Calculated properties

crystal & space group & method & result \\
\hline
In$_3$GaSe$_4$I$_4$ & #1 & r2SCAN+D3(BJ) & volume of the unit cell 410.0 Å³; number of atoms in the cell 12 \\
ZrTi$_2$Co & #63 & r²SCAN & volume of the unit cell (Z = 4) 269.8 Å³ \\
C14 HfMn2 & P63/mmc & revPBE & volume of the unit cell (Z = 4) 175.2 Å³; volume per atom 14.60 Å³ \\
Ag$_5$Al$_4$ & #71 & PBEsol & volume of the unit cell (Z = 2) 290.3 Å³; volume per atom 16.13 Å³ \\